formula  symmetry  method  result
Li$_2$YSi (lithium yttrium silicide)  Cmcm, #63  PBE  volume of the unit cell (16 atoms) 293.9 Å³
La-Pd-Zn compound La$_3$Pd$_4$Zn$_4$  Immm, #71  OFR2  unit-cell volume (22 atoms) 439.5 Å³
KLaS$_2$ (potassium lanthanum sulfide)  R$\bar{3}$m, #166  PBE  unit cell volume (hexagonal axes, Z = 3) 353.6 Å³
Cu-Pd-Ni-Zn compound CuPdNiZn  F$\bar{4}$3m, #216  PW91  unit cell volume 205.9 Å³; number of atoms in the cell 16
KInRuH$_6$ (potassium indium ruthenium hydride)  P312, #149  LDA  cell volume 110.7 Å³; number of formula units Z 1
Na$_2$HfWO$_6$ (sodium hafnium tungsten oxide)  R$\bar{3}$, #148  r2SCAN+D3(BJ)  volume of the unit cell (hexagonal axes) 355.7 Å³; number of atoms in the cell 30
GdSeI  Pmmn  r2SCAN  cell volume (6 atoms) 231.4 Å³
Ag5SbPON  Pmma  r2SCAN+rVV10  unit cell volume 331.9 Å³; number of formula units Z 2
NaErTe$_2$ (sodium erbium telluride)  R$\bar{3}$m, #166  MACE-MPA-0 (machine-learned potential)  volume of the conventional unit cell (hexagonal axes) 381.0 Å³; number of atoms in the cell 12
Ga-Sn-Bi compound GaSnBi  I4mm, #107  PBEsol  unit cell volume 150.3 Å³; number of formula units Z 2
Hf-Cu-Rh-In compound HfCuRhIn  F$\bar{4}$3m, #216  SG4  unit cell volume (Z = 4) 259.8 Å³; volume per atom 16.23 Å³
Be12Ta  I4/mmm  PET-OMAD-S (machine-learned potential)  volume of the unit cell (26 atoms) 222.1 Å³; volume per atom 8.543 Å³
AsInSZn  R3m, #160  WC  unit cell volume (hexagonal axes) 293.2 Å³; number of formula units Z 3; volume per atom 24.44 Å³
AuIn$_2$SbTe$_2$  I$\bar{4}$m2, #119  r2SCAN  unit-cell volume 408.7 Å³; number of atoms in the cell 12; volume per atom 34.06 Å³
InMgF3  Pm-3m  r2SCAN  unit cell volume 67.01 Å³; number of atoms in the cell 5
BaS$_2$ (barium sulfide)  C2/c, #15  PBE  cell volume V (12 atoms) 361.9 Å³
AsMnS  Pmn2$_1$, #31  r2SCAN  unit cell volume 112.6 Å³; number of formula units Z 2
Ca-Cd-In compound Ca$_3$Cd$_2$In  P4/mmm, #123  r2SCAN  volume of the conventional unit cell (Z = 1) 167.9 Å³
baddeleyite-type HfO$_2$  -  HSE06  conventional cell volume 138.7 Å³; number of atoms in the cell 12
Mn-Fe-Pd-Co compound MnFe$_2$Pd$_4$Co$_5$  Pmm2, #25  PBEsol  volume of the unit cell (12 atoms) 147.5 Å³
Ta$_2$Zr$_2$MoP$_5$ (tantalum zirconium molybdenum phosphide)  P$\bar{6}$m2, #187  PBEsol  unit-cell volume (Z = 1) 162.1 Å³; volume per atom 16.21 Å³
Sn14RuTe13  R-3  PBEsol  cell volume (hexagonal axes) 2474 Å³; number of formula units Z 3
Ca-Pd-Ag compound CaPd$_2$Ag$_4$  I4/mmm, #139  PET-OMAD-S (machine-learned potential)  cell volume V (Z = 2) 251.1 Å³
SrRhP (strontium rhodium phosphide)  P6$_3$/mmc, #194  r2SCAN  unit cell volume (Z = 2) 128.5 Å³